Task: estimate the r²SCAN result for Tb2CrN2S2 (I4/mmm) (remark: 4f moments left out).
Answer: net magnetic moment 0.00 μB/atom

Task: estimate the r2SCAN+D3 result for ScSI (Pmmn).
Answer: net magnetic moment 0.00 μB/atom

Q: What does r2SCAN+rVV10 give for LaThPN4 (Pm)?
A: The net magnetic moment is 0.00 μB/atom.

Q: What does HSE give for dibarium titanate (P21/c)?
A: The net magnetic moment is 0.00 μB/atom.

Task: estimate the r2SCAN+D4 result for Si3I3Br4 (P-1).
Answer: net magnetic moment 0.00 μB/atom

Q: What does r2SCAN+rVV10 give for TlI3 (Pnma)?
A: The net magnetic moment is 0.00 μB/atom.

Task: estimate the r2SCAN+rVV10 result for CrBrCl (Cm).
Answer: net magnetic moment 0.00 μB/atom

Task: estimate the r2SCAN+rVV10 result for NiAs-type baria.
Answer: net magnetic moment 0.00 μB/atom

Task: estimate the r2SCANh result for RbSbO3 (Pm-3m).
Answer: net magnetic moment 0.00 μB/atom

Task: estimate the r2SCAN+D4 result for C5H7S2Cl (C2/c).
Answer: net magnetic moment 0.00 μB/atom

Task: estimate the GGA-PBE result for K2SrCaBi2 (P-4m2).
Answer: net magnetic moment 0.00 μB/atom

Task: estimate the r²SCAN result for LiScSi (P-62m).
Answer: net magnetic moment 0.00 μB/atom

Q: What does GGA-PBE give for Ba2Ir (Fm-3m)?
A: The net magnetic moment is 0.00 μB/atom.

Q: What does rev-vdW-DF2 give for Li2(BH4)Cl (I41/a)?
A: The net magnetic moment is 0.00 μB/atom.

Task: estimate the r²SCAN result for YSc4CO4 (I4/m).
Answer: net magnetic moment 0.00 μB/atom

Q: What does r²SCAN give for LiMg2Hg2Al (Pmma)?
A: The net magnetic moment is 0.00 μB/atom.

Q: What does r2SCAN+rVV10 give for calcium tantalum oxynitride (P212121)?
A: The net magnetic moment is 0.00 μB/atom.

Task: estimate the r²SCAN result for FeMoF6 (R-3).
Answer: net magnetic moment 0.25 μB/atom

Task: estimate the r²SCAN result for Zr2SnN4 (Fd-3m).
Answer: net magnetic moment 0.00 μB/atom

Task: estimate the r²SCAN result for KTaO2(TeO3) (C2/m).
Answer: net magnetic moment 0.00 μB/atom

Q: What does r²SCAN give for SrYbNi2P2 (P63/mmc)?
A: The net magnetic moment is 0.00 μB/atom.

Q: What does r²SCAN give for Na7Li5O6 (C2)?
A: The net magnetic moment is 0.00 μB/atom.

Q: What does r2SCAN+rVV10 give for KGeF3 (R-3m)?
A: The net magnetic moment is 0.00 μB/atom.

Q: What does HSE give for ordered In0.75Ga0.25P (Pm)?
A: The net magnetic moment is 0.00 μB/atom.